DFT results

When L12 triiron aluminide is calculated with r²SCAN, the volume of the unit cell is 48.36 Å³ and the number of formula units Z is 1. We ran HSE06 on SrCa4CdSe6 [C2/m] and found that its volume of the unit cell is 635.5 Å³ and its number of atoms in the cell is 24. We ran r2SCAN+rVV10 on orthorhombic NpPd2Sb [#63] and found that its volume of the unit cell (Z = 8) is 657.0 Å³. We ran r²SCAN on cubic AcCuO3 [#221] and found that its volume of the unit cell (Z = 1) is 59.95 Å³. We ran r²SCAN on tetragonal NaCuSe [#129] and found that its volume of the unit cell is 112.7 Å³, its number of atoms in the cell is 6 and its volume per atom is 18.79 Å³. We ran PBE on hexagonal ordered Sn0.5Si0.5O2 [#173] and found that its volume of the unit cell is 237.5 Å³ and its number of atoms in the cell is 12. When rhombohedral barium hexafluoronickelate(IV) (BaNiF6) [#166] is calculated with optB88-vdW, the volume of the unit cell (hexagonal axes, 24 atoms) is 328.0 Å³. We ran PET-OMat-S (machine-learned potential) on B2 ScCd and found that its volume of the unit cell (Z = 1) is 44.56 Å³ and its volume per atom is 22.28 Å³. When orthorhombic Rb4Ge(P2Se6)2 [#29] is calculated with revPBE+D3, the volume of the unit cell (84 atoms) is 2420 Å³. We ran MACE-MPA-0 (machine-learned potential) on Cu2Sn3 [P63/mmc] and found that its volume of the unit cell (Z = 2) is 214.8 Å³ and its volume per atom is 21.48 Å³. We ran PBEsol on monoclinic hafnium(IV) oxide and found that its volume of the unit cell (12 atoms) is 135.4 Å³ and its volume per atom is 11.28 Å³. When tetragonal SrCo4P3 [#123] is calculated with PET-OMat-S (machine-learned potential), the volume of the unit cell (8 atoms) is 116.0 Å³ and the volume per atom is 14.50 Å³. When HfV2C2 [R-3m] is calculated with PBEsol, the volume of the unit cell (hexagonal axes, Z = 3) is 170.5 Å³ and the volume per atom is 11.37 Å³. We ran PET-OMat-S (machine-learned potential) on monoclinic ordered Sn0.5Ge0.5P0.5As0.5 [#8] and found that its volume of the unit cell (8 atoms) is 176.0 Å³. When BaCuO2 [P3121] is calculated with MACE-MPA-0 (machine-learned potential), the volume of the unit cell (Z = 3) is 201.2 Å³. When trigonal Ca3Rh2Pd2As4 [#164] is calculated with r²SCAN, the volume of the unit cell (Z = 1) is 226.4 Å³.